DFT results

Formula & Space group & measured & Theory & Constant-pressure heat capacity at 300 K calculated with PBEsol [J/(mol K)] \\
\hline
rocksalt zirconium carbide (ZrC) & Fm$\bar{3}$m & heat capacity 38 J/(mol K) & PBEsol, quasi-harmonic to first order, at constant pressure, with the electrons' part, if any & 38.0 \\
cubic Zn$_{7}$Al & Fm$\bar{3}$m & - & PBEsol, quasi-harmonic to first order, at constant pressure & 205.6 \\
hexagonal BaAu$_{2}$ & P6/mmm & - & PBEsol, quasi-harmonic to first order, at constant pressure, with the electrons' part, if any & 75.9 \\
cubic Ba$_{4}$Bi$_{3}$ & I$\bar{4}$3d & - & PBEsol, quasi-harmonic to first order, at constant pressure, with the electrons' part, if any & 181.3 \\